Q: What does DFT-r2SCAN give for Mo and Sn on each other's sites in MoSn2 [P6222] (charge: 0)?
A: The energy to exchange two nearby atoms is 2.83 eV.

Q: What does r2SCAN+rVV10 with HSE06 band edges give for a selenium self-interstitial in ordered GeTe0.5Se0.5 [R3m, rhombohedral] (defect formation energy minimized over growth conditions) (remark: further charges may be stable)?
A: The formation energy with Fermi level at valence band top (charge 0) is 1.02 eV, the formation energy with Fermi level at valence band top (charge -1) is 1.03 eV and the formation energy with Fermi level at valence band top (charge -2) is 1.07 eV.

Task: estimate the DFT-r2SCAN result for Ag3O4P [R3c, rhombohedral].
Answer: formation energy -1.22 eV per atom
When Ag3O4P (P-43n) is measured, the formation enthalpy is -988.31 kJ/mol.

Task: estimate the r2SCAN with spin–orbit coupling result for C4H6O6 [P-1].
Answer: valence spin splitting 0.00 meV, valence spin splitting coefficient α 0.00 eV Å, conduction spin splitting 0.00 meV and conduction spin splitting coefficient α 0.00 eV Å